Computed values

tetragonal GaAuAgMn [P4̄m2, tetragonal] by DFT-r2SCAN -> volume of the conventional unit cell (Z = 2) 130.7 Å³
orthorhombic magnesium tin nitride (MgSnN₂) [Pmc2₁, orthorhombic] by r²SCAN+rVV10 -> conventional cell volume (Z = 2) 110.2 Å³
monoclinic Nb₂CoSi₂ [C2/m, monoclinic] by DFT-PBEsol -> unit cell volume 278.3 Å³, number of atoms in the cell 20
Cs2Pb2Cl3I3 [P-4m2] by PET-MAD-S 1.6 (machine-learned potential) -> conventional cell volume 441.1 Å³, number of formula units Z 1
tetragonal AuPt₄CrP [P4/mmm, tetragonal] by DFT-PBEsol -> conventional cell volume 105.9 Å³, number of atoms in the cell 7
monoclinic HgSnSrO₂Br₂ [Cm, monoclinic] by MACE-MPA-0 (machine-learned potential) -> volume of the unit cell (14 atoms) 335.2 Å³, volume per atom 23.95 Å³
scheelite-type strontium molybdate [I4₁/a, tetragonal] by DFT (LDA) -> unit cell volume (Z = 4) 328.4 Å³
trigonal In₄GaYN₆ [P3̄m1, trigonal] by DFT-PBEsol -> unit cell volume 148.2 Å³, number of atoms in the cell 12
tetragonal PtWHf₂ [P4/mmm, tetragonal] by DFT-r2SCAN -> volume of the conventional unit cell 72.43 Å³, number of formula units Z 1, volume per atom 18.11 Å³
monoclinic VW₂NbSi₅ [Cm, monoclinic] by PET-OMat-S (machine-learned potential) -> unit cell volume 255.5 Å³, number of formula units Z 2
triclinic Fe₄PbAs₁₀O₂₂ [P1̄, triclinic] by r²SCAN+U+rVV10 -> cell volume V (74 atoms) 1091 Å³, volume per atom 14.74 Å³
MgAl2O4 [Imma] by DFT-r2SCAN -> cell volume V 259.6 Å³, number of atoms in the cell 28
cubic HfZrSr₂O₆ [Fm3̄m, cubic] by DFT-PBE -> unit cell volume (40 atoms) 574.6 Å³
tetragonal Al₂CoPt₂FeMn₂ [P4̄m2, tetragonal] by PET-OMat-S (machine-learned potential) -> cell volume (8 atoms) 106.0 Å³
rhombohedral ZrAlCN [R3m, rhombohedral] by DFT-r2SCAN -> unit cell volume (hexagonal axes, 12 atoms) 131.8 Å³, volume per atom 10.98 Å³
tetragonal CrWO₆ [P4/mmm, tetragonal] by DFT-PBE -> unit cell volume (8 atoms) 104.9 Å³
tetragonal Cu₂SrAs₂ [I4/mmm, tetragonal] by DFT-PBEsol -> unit-cell volume (Z = 2) 185.7 Å³
monoclinic AuIrMo [P2₁/m, monoclinic] by DFT-PBEsol -> cell volume V (6 atoms) 91.20 Å³
alpha-copper indium diselenide by revTPSS -> volume of the conventional unit cell (Z = 4) 392.3 Å³
tetragonal Fe₃Pt₃CoMn [P4̄m2, tetragonal] by DFT-PBE -> volume of the unit cell (Z = 1) 109.1 Å³, volume per atom 13.64 Å³
tetragonal SnZrBa₂O₆ [P4/mmm, tetragonal] by rigid-ion Morse (force field) -> unit cell volume 144.3 Å³, number of atoms in the cell 10
tetragonal Ru₅Ta₂SiB₂ [P4/mbm, tetragonal] by DFT-r2SCAN -> volume of the conventional unit cell (20 atoms) 249.4 Å³
cubic palladium (Pd) [Fm3̄m, cubic] by DFT-PBEsol -> unit-cell volume (4 atoms) 58.46 Å³, volume per atom 14.62 Å³
cubic B₄P₃N [P4̄3m, cubic] by GFN1-xTB (tight binding) -> unit cell volume 82.70 Å³, number of atoms in the cell 8